- KLiZnCl4 (P2_1/m): r2SCAN non-SOC r2SCAN band gap 5.16 eV
- BaPoTeO6 (P312): r2SCAN non-SOC r2SCAN band gap 3.31 eV
- HfOsIrGa (F-43m): r2SCAN non-SOC r2SCAN band gap 0.08 eV
- Hf2N2S (Immm): r2SCAN non-SOC r2SCAN band gap 2.48 eV
- KAlBr6 (P1): r2SCAN non-SOC r2SCAN band gap 2.47 eV
- Rb4K3AgF8 (R-3m): r2SCAN non-SOC r2SCAN band gap 3.85 eV
- ordered BaAs0.5P0.5 (Cm): r2SCAN non-SOC r2SCAN band gap 0.20 eV
- Ba3BiO3Cl3 (Pnma): r2SCAN non-SOC r2SCAN band gap 4.35 eV